DFT results

r2SCAN+U run on NiIn(BO₃)₂ [P1̄] finished: In quadrupolar coupling constant C_Q (absolute value) = 162 MHz, highest pure quadrupole resonance frequency of indium = 26.9 MHz, boron electric field gradient (V_zz) = 2.75 ×10²¹ V/m², (V_xx − V_yy)/V_zz at the B site = 0.14, B quadrupolar coupling constant C_Q (absolute value) = 2.70 MHz, highest pure quadrupole resonance frequency of boron = 1.36 MHz
hybrid DFT (HSE06) run on ZnAlSbTe [R3m], Li on Zn's site finished: acceptor ionization energy (−/0) = 0.05 eV, acceptor level (−/0) below E_c = 2.00 eV